First-principles data

- SrNb(PO4)2 in C2/m: r2SCAN meta-GGA distance to the next valence band of its spin 2.87 eV
- BaCsF₆Mo in Imma: r2SCAN+U distance to the next valence band of its spin 0.00 eV, distance to the valence top of the other spin 2.27 eV
- CoFe₂O₂₄P₆V₃ in P1: r2SCAN+U distance to the next valence band of its spin 0.18 eV, distance to the valence top of the other spin 0.01 eV
- SrMn2F6 in C2/m: r2SCAN+U distance to the next valence band of its spin 0.21 eV
- MnSO4 in C2/c: r2SCAN+U distance to the next valence band of its spin 0.00 eV
- AlF₆PdRb in Pnma: r2SCAN meta-GGA distance to the next valence band of its spin 0.00 eV
- Co₃MnO₈ in P6₃mc: r2SCAN+U distance to the next valence band of its spin 0.08 eV
- BiCa₂O₅Zn in Cmc2₁: r2SCAN meta-GGA distance to the next valence band of its spin 0.00 eV
- Br₆Cs₂MoRb in Fm3̄m: r2SCAN+U+rVV10 distance to the next valence band of its spin 0.05 eV
- Bi₂K₂PaS₆ in C2/m: r2SCAN+rVV10 distance to the next valence band of its spin 1.77 eV, distance to the valence top of the other spin 1.83 eV
- FO₄PaV in C2/m: r2SCAN meta-GGA distance to the next valence band of its spin 2.67 eV
- AcNiO₆Rh in P312: r2SCAN+U distance to the next valence band of its spin 0.36 eV
- Na₂PuS₄Sc in P2/m: r2SCAN meta-GGA distance to the next valence band of its spin 0.16 eV
- Cl₈Li₅V in Cmmm: r2SCAN+U distance to the next valence band of its spin 0.00 eV
- F₄NiZn in P1̄: r2SCAN+U distance to the next valence band of its spin 0.01 eV
- CsFePO₄·6H₂O in Imm2: r2SCAN+U distance to the next valence band of its spin 1.99 eV, distance to the valence top of the other spin 1.51 eV
- Cs₂F₆U in P3̄m1: r2SCAN+U distance to the next valence band of its spin 0.34 eV
- Ba₆Ca₂O₁₈Ru₃Ta in Cm: r2SCAN meta-GGA distance to the next valence band of its spin 0.06 eV
- Cr₂O₇Ti₂ in C2/m: r2SCAN+U distance to the next valence band of its spin 0.10 eV
- Cu₂La₂O₆Sr in I4/mmm: r2SCAN meta-GGA distance to the next valence band of its spin 0.00 eV
- Bi₆IrO₁₂ in R3̄: r2SCAN meta-GGA distance to the next valence band of its spin 0.00 eV
- Cu₃O₁₈Se₆Tl₂ in P1̄: r2SCAN meta-GGA distance to the next valence band of its spin 0.01 eV
- Cl₆CsHgMo in P312: r2SCAN+U+rVV10 distance to the next valence band of its spin 0.02 eV
- epidote (Al₂Ca₂FeHO₁₃Si₃): r2SCAN+U distance to the next valence band of its spin 0.13 eV
- Fe7(HPO4)4(PO4)2 in P-1: r2SCAN+U distance to the next valence band of its spin 0.05 eV, distance to the valence top of the other spin 0.15 eV
- GdKSe₄ in P4/nbm: r2SCAN+rVV10 distance to the next valence band of its spin 0.61 eV
- Ni₂O₁₀P₃ in P2₁/m: r2SCAN+U distance to the next valence band of its spin 0.00 eV
- fingerite (Cu₁₁O₂₆V₆): r2SCAN meta-GGA distance to the next valence band of its spin 0.00 eV
- FrLiMnS₂ in I4̄m2: r2SCAN+rVV10 distance to the next valence band of its spin 0.53 eV
- BrCl₂InMn in P2₁/m: r2SCAN+U+rVV10 distance to the next valence band of its spin 0.01 eV
- CaCuO₂ in P2₁/c: r2SCAN meta-GGA distance to the next valence band of its spin 0.00 eV
- Br₅MnPbTl in C2/c: r2SCAN+U+rVV10 distance to the next valence band of its spin 0.08 eV